Calculated properties

With HSE06, we obtain for O-site C (CO) in orthorhombic Zn₂GaO₂N [Cmc2₁, No. 36] (remark: further charges may be stable) a transition level ε(+4/+2) measured from the VBM of 0.70 eV, a transition level ε(+4/+2) measured down from the CBM of 1.93 eV, a transition level ε(+2/0) measured from the VBM of 1.54 eV, a transition level ε(+2/0) measured down from the CBM of 1.09 eV, an acceptor ionization energy (0/−1) of 1.89 eV and a transition level ε(0/−1) measured down from the CBM of 0.75 eV.